Simulation summary

With r2SCAN+rVV10, we obtain for NaLiGeS3 [Cm, No. 8] a cell volume V (24 atoms) of 547.0 Å³ and a volume per atom of 22.79 Å³.
Calculations on AlIn3N4 [P-43m, No. 215] with r²SCAN yield a cell volume V of 113.0 Å³ and a number of formula units Z of 1.
Calculations on Sr2CaRuO6 [I4/m, No. 87] with HSE12s yield a cell volume V (20 atoms) of 265.9 Å³.
Calculations on LaLuS2 [R3m] with GGA-PBEsol yield a cell volume V (hexagonal axes) of 261.3 Å³ and a number of formula units Z of 3.
Calculations on RbScSe2 [R-3m, No. 166] with r2SCAN+rVV10 yield a cell volume V (hexagonal axes, 12 atoms) of 326.3 Å³ and a volume per atom of 27.19 Å³.
With GGA-PBE, we obtain for YBi2 [Cmce, No. 64] a cell volume V (Z = 8) of 739.2 Å³ and a volume per atom of 30.80 Å³.
Calculations on Nb2BAs [P63/mmc, No. 194] with GGA-PBEsol yield a cell volume V of 116.4 Å³, a number of formula units Z of 2 and a volume per atom of 14.55 Å³.
With HSE06+D3, we obtain for CeRhAs [Pnma, No. 62] a cell volume V (Z = 4) of 241.2 Å³.
With r²SCAN, we obtain for rock-salt ZrN [Fm-3m, No. 225] a cell volume V (8 atoms) of 96.46 Å³.
Calculations on PbCaTi2O6 [R3m, No. 160] with revPBE yield a cell volume V (hexagonal axes) of 382.1 Å³ and a number of atoms in the cell of 30.
With r²SCAN, we obtain for Mg5Tc2 [P63/mmc] a cell volume V of 535.9 Å³ and a number of atoms in the cell of 28.
With HSE, we obtain for CsKRb2Mg4As4 [I4mm, No. 107] a cell volume V of 699.9 Å³ and a number of formula units Z of 2.